DFT results

Ag2In2SeS3 (C2), S 2p core level, reference: 2H-TaS2, in space group 194 by r2SCAN → binding energy from the valence band top 161.37 eV, binding energy shift 0.56 eV, initial state part of the shift 0.14 eV, screening part of the shift 0.42 eV
potassium tetrafluorocobaltate(II) (K<sub>2</sub>CoF<sub>4</sub>) (C2/m), inner-shell 2p electrons of K atoms, reference: potassium, in space group 229 by r2SCAN → binding energy from the valence band top 293.39 eV, binding energy shift -1.21 eV, initial state part of the shift -3.21 eV, screening part of the shift 2.00 eV
ordered Ga<sub>0.25</sub>Al<sub>0.75</sub>N (Pm), inner-shell 2p3/2 electrons of Ga atoms by HSE06 → binding energy from the valence band top 1111.98 eV
orthorhombic SBT (Cmc2<sub>1</sub>), inner-shell 1s electrons of O atoms, reference: IrO2, in space group 136 by r2SCAN → binding energy from the valence band top 527.88 eV, binding energy shift -2.12 eV, initial state part of the shift -3.33 eV, screening part of the shift 1.21 eV
tetragonal palladium(II) sulfide, inner-shell 2p3/2 electrons of S atoms by HSE06 → binding energy from the valence band top 160.62 eV
cadmium carbodiimide (CdCN<sub>2</sub>) (R-3m), inner-shell 1s electrons of C atoms by HSE06 → binding energy from the valence band top 284.80 eV